DFT results

tetragonal Mn2RuIr3 (P4/mmm, #123), (103) facet
functional: PET-MAD
adsorption energy of whole N2 by a learned potential, which relaxed the structures: -0.85 eV

CsPbInCl6 (P312)
functional: PBEsol
formation energy: -1.41 eV/atom

tetragonal MgCoCr4O8 (I-4m2, #119)
functional: r2SCAN+U
mean Bader charge (Mg): 1.75 e
mean Bader charge (Co): 1.37 e
mean Bader charge (Cr): 1.85 e
mean Bader charge (O): -1.32 e

rhombohedral BiSb3 (R-3m, #166)
functional: r2SCAN+rVV10
colour CIELAB (L*): 88
colour CIELAB (a*): -2
colour CIELAB (b*): -3
colour CIELAB (C*): 4